Task: estimate the GAM result for RuPd₂Pt₆ (Immm).
Answer: calculated band gap 0.0 eV

Q: What does r2SCAN give for Sc5Sn3S (P63/mcm)?
A: The field gradient Vzz (Sn) is 12.5 ×10²¹ V/m², the field gradient's asymmetry (Sn) is 0.23, the field gradient Vzz (S) is -2.20 ×10²¹ V/m², the field gradient's asymmetry (S) is 0.00, the quadrupole coupling size (S) is 3.69 MHz and the highest NQR line (S) is 1.85 MHz.